- ZrGeSi4N8 (R3m): SevenNet-l3i5+D3(BJ) (machine-learned potential) unit-cell volume (hexagonal axes) 398.4 Å³, number of formula units Z 3